Calculated properties

r2SCAN run on Ag2Mg2SiO5 (P21/m) finished: volume of the conventional unit cell (Z = 2) = 278.8 Å³
PET-OMat-S (machine-learned potential) run on Al3Ga2InP6 (P3m1) finished: cell volume (Z = 1) = 261.0 Å³
r2SCAN run on O6Rb2SrTe2 (P-3) finished: volume of the unit cell (Z = 1) = 269.5 Å³
PBEsol run on CoFe2Mn (Cmmm) finished: cell volume V = 87.10 Å³, number of atoms in the cell = 8
PBEsol run on AlC2CuMn6 (P4/mmm) finished: unit cell volume = 107.0 Å³, number of atoms in the cell = 10
revTPSS run on AgCdH6Ir (F-43m) finished: volume of the unit cell = 324.4 Å³, number of atoms in the cell = 36, volume per atom = 9.011 Å³
r2SCAN run on OsSb2O6 (P-1) finished: conventional cell volume (36 atoms) = 454.7 Å³, volume per atom = 12.63 Å³
rev-vdW-DF2 run on AlBN2 (C2/m) finished: cell volume (16 atoms) = 174.4 Å³
r2SCAN run on SrAg3In6 (P21/m) finished: unit-cell volume = 480.0 Å³, number of formula units Z = 2
r2SCAN run on AgNa2NbSe4 (I-42m) finished: unit cell volume (16 atoms) = 390.6 Å³
r2SCAN run on Nb5Ge3B (P63/mcm) finished: conventional cell volume (18 atoms) = 276.5 Å³
PBEsol+D3(BJ) run on AgBi3Se6 (P-1) (remark: doubtful: it relaxed to a cell whose proportions differ from the given one's by over 8%) finished: unit cell volume = 247.0 Å³, number of atoms in the cell = 10
r2SCAN run on AsMgRb (P4/nmm) finished: unit-cell volume (6 atoms) = 171.9 Å³
r²SCAN+rVV10 run on CuLiP4Rb4Sc2 (P-42m) finished: volume of the unit cell (Z = 1) = 303.6 Å³, volume per atom = 25.30 Å³
SevenNet-0 (machine-learned potential) run on CuLa3S7Sn (P6_3) finished: volume of the conventional unit cell = 568.7 Å³, number of formula units Z = 2
HSE06 run on Ga2InN6Y3 (C2/m) finished: unit cell volume (24 atoms) = 305.4 Å³
PET-OMAD-S (machine-learned potential) run on lead zinc tungstate (Pb2ZnWO6) (Fm-3m) finished: unit cell volume (Z = 4) = 507.4 Å³
PBE run on Ge4Sn (I-4m2) finished: conventional cell volume = 525.8 Å³, number of formula units Z = 4
PBEsol run on potassium hexafluoropalladate(IV) (K2PdF6) (Fm-3m) finished: unit cell volume (36 atoms) = 560.1 Å³
PBEsol run on BiLaO6Sc2 (R32) finished: volume of the unit cell (hexagonal axes, Z = 3) = 389.4 Å³
PBEsol run on Ta8W (I4/mmm) finished: unit-cell volume (Z = 2) = 313.5 Å³
r2SCAN run on MnPd2Sn (Fm-3m) finished: unit cell volume (Z = 4) = 262.5 Å³
r2SCAN run on AgGaOS (C2) (remark: doubtful: a label or description may not fit the structure that was computed) finished: unit cell volume = 274.2 Å³, number of atoms in the cell = 16, volume per atom = 17.14 Å³
PET-MAD-S 1.6 (machine-learned potential) run on C2Hf2NZr (I4mm) finished: unit cell volume (12 atoms) = 148.9 Å³
r2SCAN run on B2Mn4PV (I4/mcm) finished: volume of the unit cell = 332.5 Å³, number of atoms in the cell = 32
HSE06 run on CoPtRuV (Pmmm) finished: unit cell volume (4 atoms) = 50.66 Å³
r2SCAN run on Pb3ZnO4 (I-43m) finished: unit cell volume = 246.7 Å³, number of atoms in the cell = 16
r2SCAN run on Ba2Bi2In15 (R-3m) finished: volume of the conventional unit cell (hexagonal axes) = 1668 Å³, number of formula units Z = 3, volume per atom = 29.27 Å³
r2SCAN run on Ti3Cu2In2 (Cmmm) finished: unit cell volume (14 atoms) = 234.6 Å³
LDA run on CoMgSn2 (Cmcm) finished: unit cell volume = 295.3 Å³, number of atoms in the cell = 16
PBEsol run on Al4NbO16Ta3 (C2) finished: unit cell volume = 484.9 Å³, number of formula units Z = 2
PBEsol run on Ag4AuSn (P-1) finished: volume of the unit cell (6 atoms) = 106.0 Å³